Simulation summary

orthorhombic Bi2Ba8AsP in #38
functional: AM05
volume of the conventional unit cell: 949.1 Å³
number of formula units Z: 2

Heusler MnCo2Si in Fm-3m
functional: OFR2
volume of the conventional unit cell (Z = 4): 171.9 Å³